* Mn4Ni7Zn (P4mm): r²SCAN total magnetic moment per atom 0.88 Bohr magnetons per atom
* F-43m GaP(110) on P21 Te2O5(001): r²SCAN+rVV10 with HSE06 band edges valence-band edge of the film above that of the substrate 2.75 eV, conduction-band edge of the film above that of the substrate 1.63 eV
* tetragonal ordered ZnSe<sub>0.2</sub>S<sub>0.8</sub> (I-4m2): HSE calculated energy gap 3.05 eV
* h-boron nitride (P6<sub>3</sub>/mmc), Mg–C complex (Mg<sub>B</sub>–C<sub>B</sub>): PBE0 association energy ((C<sub>B</sub>–Mg<sub>B</sub>) (q = +1) from C<sub>B</sub> (q = +1) + Mg<sub>B</sub> (q = 0), positive = bound) 1.02 eV, association energy ((C<sub>B</sub>–Mg<sub>B</sub>) (q = 0) from C<sub>B</sub> (q = +1) + Mg<sub>B</sub> (q = -1), positive = bound) 1.83 eV
* rhombohedral ordered Ga<sub>0.75</sub>Al<sub>0.25</sub>P<sub>0.625</sub>Sb<sub>0.375</sub> (R3m), neutral P-on-Al antisite (P<sub>Al</sub>) (site 2 of 2), 48-atom supercell, referenced to the pure elements: PET-OMAD-S (machine-learned potential) E<sub>form</sub> 1.27 eV
* Tl3PbCd2F9 (P-3m1): r²SCAN formation energy from the elements -2.23 eV atom⁻¹
* monoclinic bismuth iron oxide (BiFeO<sub>3</sub>) (Pm): r²SCAN+U minimum iron–oxygen bond distance d<sub>min</sub> 1.85 Å, minimum bismuth–oxygen bond distance d<sub>min</sub> 2.18 Å
* pyrite-type osmium(IV) oxide: r²SCAN (remark: metallic, and in good metals electrons carry most of the heat) electronic thermal conductivity LσT at 300 K (Wiedemann–Franz) 34 W/(m K), ratio of bulk to shear moduli (K/G) 2.00, longitudinal sound velocity 6.69 km/s, transverse elastic wave velocity v<sub>t</sub> 3.66 km/s, average sound speed v<sub>avg</sub> 4.08 km/s, θ<sub>D</sub> 570 K, theoretical minimum κ<sub>L</sub> 1.7 W/(m K)
* cubic Au-Zn-Al compound AuZnAl (F-43m): r²SCAN formation energy from the elements -0.31 eV atom⁻¹
* AgMg2F5 (Cmcm): r²SCAN rms displacement u<sub>rms</sub> of Ag along [100] at T = 298 K 0.095 Å, root-mean-square displacement of silver atoms along b at 298 K 0.146 Å, root-mean-square displacement of silver along the c axis at 298 K 0.137 Å, rms displacement u<sub>rms</sub> of Mg along [100] at T = 298 K 0.082 Å, root-mean-square displacement of magnesium atoms along b at 298 K 0.093 Å, root-mean-square displacement of magnesium along the c axis at 298 K 0.088 Å
* CsOsP (P4/nmm): r²SCAN+rVV10 volume magnetization μ<sub>0M</sub> 0.020 T, spin polarization P at the Fermi energy 5 %
* orthorhombic Ti<sub>3</sub>GeN (Cmcm): HSE volume per atom 13.2 Å3/atom
* trigonal cesium nickel cobalt chloride (CsNiCoCl<sub>6</sub>) (P312): r²SCAN+U+rVV10 magnetic moment at the Ni site 1.67 μ_B, magnetic moment at the Cl site 0.04 μ_B
* α-germanium(II) selenide, CB electrons: r²SCAN + SOC (remark: The undoped crystal's own electrons and holes change the coefficient by 10 μV/K or more up to 10¹⁸ per cm³ at 900 K, and the second set's often at heavier doping and lower temperature too. Those values hang on the gap, and on giving electrons and holes the same relaxation time. r2SCAN usually makes a gap too narrow. HSE06 gives these bands a gap of 1.34 eV) S (300 K, doping 1e+18 cm⁻³) -441 μV K⁻¹, S (300 K, doping 1e+19 cm⁻³) -251 μV K⁻¹, S (300 K, doping 1e+20 cm⁻³) -129 μV K⁻¹, S (300 K, doping 1e+21 cm⁻³) -46 μV K⁻¹
* hexagonal La-Sc-Ni-In compound LaScNi<sub>4</sub>In<sub>2</sub> (P-6m2): r²SCAN phonon-induced electrical resistivity parallel to the basal plane at 300 K 21.39 μΩ-cm, 300 K lattice-scattering resistivity along c 50.16 μΩ-cm, λ<sub>ep</sub> 0.372, electron mean free path (EMFP) at 300 K 5.492 nm
* rhombohedral indium aluminum phosphide (In<sub>5</sub>Al<sub>2</sub>P<sub>7</sub>) (R3m): HLE16 electron effective mass m* 0.14 m_e
* Ba4MnSb4 (P42/nmc), 121Sb Mössbauer spectrum: r²SCAN+rVV10 Sb Mössbauer shift δ (w.r.t. InSb) 0.70 mm/s, quadrupole coupling eQV_zz at the Sb site 3.08 mm/s, electric field gradient V<sub>zz</sub> at Sb -7.03 ×10²¹ V/m², EFG asymmetry parameter η at the Sb site 0.79
* GeSb2Se4 (R-3m), Se vacancy, site 6c at 0 0 0.13, in the growth that favours it most: r²SCAN+rVV10 with HSE06 band edges (remark: further charges may be stable) charge-state +2 formation energy (E<sub>F</sub> at the VB maximum) 0.23 eV, charge-state 0 formation energy (E<sub>F</sub> at the VB maximum) 0.73 eV
* monoclinic silver iridium fluoride (Ag<sub>3</sub>IrF<sub>7</sub>) (Cm): r²SCAN stiffness matrix element C<sub>46</sub> -4.9 GPa
* monoclinic rubidium germanium trichloride (RbGeCl<sub>3</sub>) (P2<sub>1</sub>/m), p-type conduction: HSE06 + SOC S (300 K, doping 1e+18 cm⁻³) 701 μV K⁻¹, S (300 K, doping 1e+19 cm⁻³) 503 μV K⁻¹, S (300 K, doping 1e+20 cm⁻³) 306 μV K⁻¹, S (300 K, doping 1e+21 cm⁻³) 116 μV K⁻¹
* orthorhombic magnesium chromium hydride (Mg<sub>3</sub>CrH<sub>7</sub>) (Cmcm): r²SCAN volume magnetization μ<sub>0M</sub> 0.12 T, spin polarization P at the Fermi energy -100 %
* tetragonal TmLuCu<sub>2</sub>O<sub>2</sub>Se<sub>2</sub> (P4mm): r²SCAN m<sub>h</sub>* (ab plane) 0.59 m_e, effective mass of holes in the c direction 3.1 m_e
* hexagonal platinic oxide (PtO<sub>2</sub>) (P6<sub>3</sub>mc), vanadium atom occupying a Pt lattice site: r²SCAN+rVV10 with HSE06 band edges (0/+) defect level above the top of the valence band 0.96 eV, (0/+) defect level below the bottom of the conduction band 2.09 eV, (-/0) defect level above the top of the valence band 1.98 eV, (-/0) defect level below the bottom of the conduction band 1.06 eV
* trigonal hafnium tantalum tin telluride (HfTaSnTe<sub>6</sub>) (P3m1), +3% uniaxial deformation along [11-20]: HSE06+D3(BJ) near-Fermi-level density of states (DOS, window half-width ≈ 0.2 eV) 0.251 states/eV per atom